{"formula": "wurtzite AlSb", "sg": "P63mc, no. 186", "xc": "r²SCAN+rVV10, quasi-harmonic to first order, at constant pressure, with the electrons' part, if any", "heat capacity at constant pressure at 300 K (r2SCAN) [J/(mol K)]": 45.6, "observed": "AlSb (zincblende, F-43m): heat capacity = 46.4 J/(mol K) (298.15 K)"}